Computed values

tetragonal Au5NiAs [P4/mmm, tetragonal] / PBEsol / unit cell volume: 120.8 Å³ / number of formula units Z: 1
trigonal Ga3B5N5P3 [P3m1, trigonal] / r2SCAN+D3(BJ) / unit cell volume: 174.7 Å³ / number of atoms in the cell: 16 / volume per atom: 10.92 Å³
YNi5 [P6/mmm] / r²SCAN / unit cell volume: 79.44 Å³ / number of formula units Z: 1
orthorhombic Ni2N [Pnnm, orthorhombic] / r²SCAN / unit cell volume (6 atoms): 56.76 Å³
tetragonal Rh3PtAl4 [P4/mmm, tetragonal] / r²SCAN / unit cell volume (8 atoms): 108.1 Å³
cubic BaSrHfNbO6 [F-43m, cubic] / PBEsol / unit cell volume: 546.6 Å³ / number of formula units Z: 4 / volume per atom: 13.67 Å³
rhombohedral Na4HgP2 [R-3m, rhombohedral] / PBEsol / unit cell volume (hexagonal axes, 21 atoms): 543.2 Å³ / volume per atom: 25.87 Å³
Co6TiSi4 [P-6m2] / PBEsol / unit cell volume: 125.7 Å³ / number of formula units Z: 1 / volume per atom: 11.42 Å³